According to r2SCAN+U+rVV10, RbCo₂ScCl₈ in C2/m, monoclinic has a net magnetic moment of 0.00 μB per formula unit. At the r2SCAN+rVV10 level, CrNb2CN2 in Immm shows a net magnetic moment of 0.00 μB per formula unit.